First-principles data

r2SCAN predicts that Ta2Co2Rh (P4/mbm) has a total magnon bandwidth W_mag of 393 meV, a maximum magnon velocity of 110 km s⁻¹ and a minimum magnon velocity v_min of 48 km s⁻¹.